First-principles data

crystal & space group & system & functional & result \\
\hline
Na2SnTeO6 & P21/c & - & r²SCAN & elastic constant (C11) 246 GPa; elastic constant (C12) 103 GPa; elastic constant (C13) 56.3 GPa; elastic constant (C22) 277 GPa; elastic constant (C23) 71.6 GPa; elastic constant (C33) 300 GPa \\
triclinic Ni4Mo4O19 & P1, triclinic & - & r2SCAN+U & volume 15 Å³/atom \\
monoclinic Li2MnSiO7C & P21/m, monoclinic & - & HSE06 & computed least direct gap 3.55 eV \\
cubic ScRbFr2Br6 & Fm-3m, cubic & - & r2SCAN+rVV10 & field gradient Vzz (Fr) 0.00 ×10²¹ V/m²; field gradient Vzz (Rb) 0.00 ×10²¹ V/m²; field gradient Vzz (Sc) 0.00 ×10²¹ V/m²; field gradient Vzz (Br) 9.79 ×10²¹ V/m²; field gradient's asymmetry (Br) 0.00; quadrupole coupling size (Br) 73.1 MHz \\
rhombohedral Ca3Sb2Te2S4 & R-3m, rhombohedral & - & HSE06 & electronic permittivity 9.28; refractive index 3.05; birefringence 0.710; reflectance below the gap 0.256; electronic polarisability 50.6 Å³ per formula unit \\
trigonal Mo5V2TaLi4N12 & P321, trigonal & double counting: following, bands: r2scan, kelvin: 600 & r2SCAN+DMFT at 600 K, paramagnetic & paramagnet's gap by DMFT 0.0 eV; largest instantaneous local moment along one axis by DMFT 1.65 μB \\
Ag7Ga2 & P-31m & - & r²SCAN & electrons per atom (filled shells, Ag 4d) 9.8; band centre from the Fermi level (filled shells, Ag 4d) -4.98 eV; electrons per atom (filled shells, Ga 4s) 1.4; band centre from the Fermi level (filled shells, Ga 4s) -6.11 eV; electrons per atom (filled shells, Ga 4p) 2.4; band centre from the Fermi level (filled shells, Ga 4p) -3.76 eV \\
orthorhombic GaRh5Y6 & Immm, orthorhombic & - & r²SCAN & electrons per atom (filled shells, Ga 4p) 2.3; band centre from the Fermi level (filled shells, Ga 4p) -2.25 eV \\